| crystal | symmetry | system | theory | result | expt. |
|---|---|---|---|---|---|
| BaAgS2O8 | C2/m, no. 12 | - | r²SCAN | mean Bader basin volume (Ag) 15.8 Å³; mean Bader basin volume (Ba) 25.4 Å³; mean Bader basin volume (S) 3.7 Å³; mean Bader basin volume (O) 15.9 Å³ | - |
| Os2Si3 | Pbcn | - | r²SCAN | theoretical least direct gap 0.95 eV; theoretical band gap with spin-orbit coupling 0.86 eV | band gap 2.3 eV (direct, approximate), band gap 2.3 eV (orthorhombic) |
| IrCoSrB2 | I-4m2, no. 119 | - | r²SCAN | field gradient Vzz (B) 1.26 ×10²¹ V/m²; field gradient's asymmetry (B) 0.46; quadrupole coupling size (B) 1.24 MHz; highest NQR line (B) 0.641 MHz | - |
| ordered Sr0.25Ca1.75NH | R3m, no. 160 | - | r²SCAN | formation energy -0.92 eV per atom | - |
| La2Ge3 | P-1, no. 2 | - | r²SCAN | plasma frequency 1.82 eV; rms Fermi velocity 2.72 ×10⁵ m/s; resistivity times mean free path 43.2 ×10⁻¹⁶ Ω m²; lowest plasma frequency 1.48 eV; highest plasma frequency 2.12 eV; resistivity times mean free path along best axis 32.3 ×10⁻¹⁶ Ω m² | - |
| Au3Ni | P6_3/mmc, no. 194 | - | WC | formation energy 0.10 eV per atom | - |
| SrFePO4F2 | P2_1/c, no. 14 | (010) face, outermost layer O, subsurface Sr | r²SCAN+U | outer atoms move out from slab middle (O) 0.03 Å | - |
| B2 CdLa | - | - | r²SCAN | magnetisation 0.086 T; spin polarisation at Fermi level 33 % | - |